First-principles data

Formula  Space group  Theory  Hull distance [meV per atom]  Atomization energy per atom [eV per atom]  Total density of states (TDOS) at EF [per eV per atom]  Bare linear specific-heat coefficient γb [mJ/(mol K²)]  ρ_calc [g/cm³]
LiSr2Si3  Fddd  r2SCAN  0.0  3.71  0.08  1.14  3.07